First-principles data

compound & space group & functional & cell volume [Å³] & number of atoms in the cell & volume per atom [Å³] \\
\hline
InScN2 & P3m1 & PBE & 61.18 & 4 & 15.30 \\